Computed values

Q: What does HSE06+D3 give for C3F5AuClN in P2_1/m?
A: The volume of the unit cell (22 atoms) is 368.3 Å³ and the volume per atom is 16.74 Å³.

Task: estimate the optPBE-vdW result for V5Si in Cmmm.
Answer: volume of the unit cell (Z = 2) 159.2 Å³